Simulation summary

orthorhombic CoHf2N (space group Cmcm), -0.8% uniaxial strain parallel to [010]; PBEsol+DMFT; Sommerfeld coefficient 7.828 mJ/(mol K²)